DFT results

Calculations on MgGeN2 in I-42d (-1.2% biaxial strain in the (110) plane) with PBEsol on HSE06 bands + SOC yield an electron mobility at 300 K (mean over directions) of 714.9 cm²/(V s), an electron mobility at 300 K (in the strained plane, on average) of 695.1 cm²/(V s), an electron mobility at 300 K (normal to the strained plane) of 754.4 cm²/(V s) and a hole mobility at 300 K (normal to the strained plane) of 49.91 cm²/(V s).
With PBEsol on HSE06 bands + SOC, we obtain for B2PN in #115 (remark: doubtful) an electron mobility at 300 K (mean over directions) of 685.7 cm²/(V s), an electron mobility at 300 K (in the basal plane) of 844.8 cm²/(V s), an electron mobility at 300 K (along c) of 367.6 cm²/(V s), a hole mobility at 300 K (mean over directions) of 474.7 cm²/(V s), a hole mobility at 300 K (in the basal plane) of 483.0 cm²/(V s) and a hole mobility at 300 K (along c) of 458.2 cm²/(V s).